{"formula": "tetragonal Cd₂SSe", "sg": "I-42d, No. 122", "xc": "Stillinger-Weber (force field)", "unit cell volume [Å³]": 419.6, "number of formula units Z": 4}
{"formula": "trigonal magnesium aluminum lead oxide MgAl₂PbO₆", "sg": "P-3m1, No. 164", "xc": "r2SCAN+D3(BJ)", "unit cell volume [Å³]": 113.2, "number of formula units Z": 1, "volume per atom [Å³]": 11.32}